L12 Ni₃In, substitutional Ru impurity at the In site (RuIn), doped with 25% ruthenium by DFT-PBEsol → electronic DOS in a window of about ±0.4 eV centered on the Fermi energy 1.172 states/eV per atom, electron spin polarization in an energy window around EF -9.43 %, total spin moment per cell 2.813 μB, maximum atom-resolved spin moment 0.740 μB